First-principles data

crystal & space group & system & functional & remark & result \\
\hline
CsCuPuCl$_6$ & C2 & - & r²SCAN+U+rVV10 & - & absolute difference between majority- and minority-spin VBM energies 0.08 eV; width of the fully spin-polarized energy window above the CBM 1.12 eV \\
Pb$_2$YbSbO$_6$ & C2/m & 121Sb Mössbauer spectrum & r2SCAN meta-GGA & - & Sb isomer shift δ (vs. InSb) 8.32 mm/s; e²qQ for Sb 1.75 mm/s; EFG V$_{zz}$ (Sb) -4.00 ×10²¹ V/m²; quadrupole asymmetry parameter for antimony 0.22 \\
Al$_3$PN$_2$ & P3m1 & - & PET-OMAD-S (machine-learned potential) & - & min. optical phonon freq. at Γ (imag. as negative) 133.1 cm-1 \\
Y$_2$CoSb & P2$_1$/m & - & r2SCAN meta-GGA & - & stiffness coefficient c$_{44}$ 54.2 GPa; stiffness coefficient c$_{55}$ 37.6 GPa; stiffness coefficient c$_{66}$ 45.3 GPa; stiffness coefficient c$_{15}$ -7.1 GPa; stiffness coefficient c$_{25}$ 4.6 GPa; stiffness coefficient c$_{35}$ -2.8 GPa \\
Sc$_2$HfIr & Cmcm & - & r2SCAN meta-GGA & - & atomic volume 20.9 Å³ per atom \\
Ag$_2$CuVTe$_4$ & P$\bar{4}$2m & - & DFT (PBEsol) & doubtful & effective mass of electrons 1.58 mₑ \\
Rh$_2$ZrGa & Fm$\bar{3}$m & - & r2SCAN meta-GGA & - & average Bader volume per Rh atom 18.4 Å³; average Bader volume per Zr atom 12.2 Å³; average Bader volume per Ga atom 13.3 Å³ \\
Ta$_3$W$_2$Mo(110) slab & P4/mmm & 9.1 Å thick film & r2SCAN meta-GGA & - & surface energy 2.97 J/m2 \\